{"formula": "HfZr2TiO8", "sg": "Cmmm, No. 65", "xc": "r²SCAN", "cell volume (24 atoms) [Å³]": 291.4, "volume per atom [Å³]": 12.14}
{"formula": "ZnSiN2", "sg": "R3m, No. 160", "xc": "PBE+D3(BJ)", "cell volume V (hexagonal axes) [Å³]": 125.9, "number of atoms in the cell": 12}
{"formula": "Cu2MnSn", "sg": "Ama2, No. 40", "xc": "GGA-PBEsol", "remark": "not the ground state", "conventional cell volume (16 atoms) [Å³]": 223.4}
{"formula": "LaZnO2", "sg": "P4/mmm, No. 123", "xc": "MACE-MPA-0 (machine-learned potential)", "unit cell volume (Z = 1) [Å³]": 55.05}
{"formula": "Ca2PtNi3", "sg": "R-3m, No. 166", "xc": "r2SCAN+rVV10", "unit cell volume (hexagonal axes, Z = 3) [Å³]": 282.8}
{"formula": "ZrTe", "sg": "Fm-3m", "xc": "GGA-PBEsol", "unit cell volume (8 atoms) [Å³]": 193.6}
{"formula": "CoO2", "sg": "I-42d, No. 122", "xc": "r2SCAN+U", "cell volume V (12 atoms) [Å³]": 228.2}
{"formula": "A15 V3Ir", "xc": "DFT-LDA", "unit cell volume [Å³]": 103.2, "number of formula units Z": 2}